Computed values

compound, space group, method, result
Sr₆ScGa(BO₃)₆, R3̄, r²SCAN, net magnetic moment 0.00 μB per atom
film of Rh (001) on baddeleyite-structured HfO₂ (001), -, r²SCAN+rVV10, spacing 1.60 Å